| crystal | symmetry | functional | result |
|---|---|---|---|
| VPt | P4/mmm, #123 | PET-OMAD-S (machine-learned potential) | unit cell volume 27.50 Å³; number of formula units Z 1 |
| In2Ga2AlSb5 | I-4m2 | PET-OMat-S+D3(BJ) (machine-learned potential) | unit cell volume (20 atoms) 624.9 Å³; volume per atom 31.25 Å³ |
| RbAu3Si | R3m | PET-OMat-S (machine-learned potential) | unit cell volume (hexagonal axes, 15 atoms) 361.6 Å³; volume per atom 24.11 Å³ |
| BaLaCrS4 | I4mm, #107 | r²SCAN+rVV10 | unit cell volume (14 atoms) 323.1 Å³ |
| Zr4CN3 | Pm-3m | DFT (LDA) | unit cell volume (8 atoms) 94.46 Å³; volume per atom 11.81 Å³ |
| CsPtF3 | Pm-3m, #221 | DFT-r2SCAN | unit cell volume 86.80 Å³; number of formula units Z 1 |
| orthorhombic GeS | - | DFT-PBE | unit cell volume 176.2 Å³; number of formula units Z 4 |
| Hf6NiAl2 | P-62m, #189 | DFT-r2SCAN | unit cell volume (9 atoms) 175.2 Å³ |
| bilayer perovskite Sr3Rh2O7 | - | DFT-r2SCAN | unit cell volume (48 atoms) 627.4 Å³ |
| Al12As9Sb2P | Pm, #6 | PET-MAD-S 1.6 (machine-learned potential) | unit cell volume 569.7 Å³; number of formula units Z 1; volume per atom 23.74 Å³ |
| Be3MgO4 | Amm2 | DFT-PBE | unit cell volume 137.2 Å³; number of atoms in the cell 16 |
| TiHfCN | P4/mmm, #123 | DFT (LDA) | unit cell volume (4 atoms) 42.23 Å³ |